Computed values

When GdCu2In (Fm-3m) is calculated with DFT (r2SCAN), the total magnetization is 0.00 μB per formula unit. We ran DFT (LDA) on Ni4PtFe3 (P4/mmm) (remark: another spin order may be lower) and found that its net moment per formula unit is 10.80 μB. When Cd2Na2O3 (I41md) is calculated with r²SCAN+U, the total magnetization is 0.00 μB per formula unit. We ran DFT (r2SCAN) on ZnRu3 (C2/m) and found that its total spin moment is 0.00 μB/formula unit. We ran DFT (r2SCAN) on NpLaLi2F8 (I-4) and found that its net magnetic moment is 0.00 μB/formula unit. We ran r²SCAN+U on GaFe3Ni2O8 (R3m) and found that its magnetic moment is 15.00 μB/formula unit. When Ni2FeNa4O6 (C2/m) is calculated with PBE+U (remark: another spin order may be lower), the net magnetic moment per f.u. is 4.00 Bohr magnetons. When IrPt2Te4 (R-3m) is calculated with r²SCAN+rVV10, the magnetic moment per formula unit is 0.00 μB. We ran HSE06+D3 on Nb2TeSe2O13 (C2) and found that its magnetic moment is 0.00 μB per formula unit. When FePb2O2F2 (I4/mmm) is calculated with hybrid DFT (HSE06) (remark: another spin order may be lower), the magnetic moment is 4.00 μB/formula unit. When NiCuTl2Cl6 (Cmcm) is calculated with r²SCAN+U, the total spin moment is 0.00 μB/formula unit. We ran DFT (r2SCAN) on CaMo (P4/nmm) and found that its magnetic moment per formula unit is 0.1 μB. When Hg2Ac (P6/mmm) is calculated with DFT (r2SCAN), the magnetic moment is 0.00 μB/formula unit. We ran DFT (r2SCAN) on MoTl2O4 (Fddd) and found that its total spin moment is 0.00 μB per formula unit. We ran DFT (r2SCAN) on PdMg4Y (Pmma) and found that its magnetic moment is 0.00 μB/formula unit. When La4OsI4 (C2/c) is calculated with DFT (r2SCAN), the magnetic moment per formula unit is 0.00 μB.